Calculated properties

Q: What does DFT (r2SCAN) give for CoTc2O8 (C2/c, monoclinic)?
A: The net magnetic moment is 0.00 μB/formula unit.